Simulation summary

With r2SCAN, we obtain for SrPdF6 in R-3 a hole mass (in the ab plane) of 6.7 m_e and a hole mass (along c) of 6.2 m_e.

With MACE-MPA-0 (machine-learned potential), we obtain for Ce1 O1 P1 Zn1 in R-3m ((10-10) in-plane biaxial strain of +0.75%) a volume of 17.9 Å³ per atom.

With r2SCAN, we obtain for Mn2CrGeS6 in R3 (at 300 K) a cubic forces at classical thermal displacements percent of harmonic of 19, a four phonon percent of heat carrying phonons scattering of 5 and a tunnelling percent of conductivity of 9.

Calculations on Ca1 In4 Mn1 S8 in R3m with r2SCAN yield an energy of formation of -1.00 eV per atom.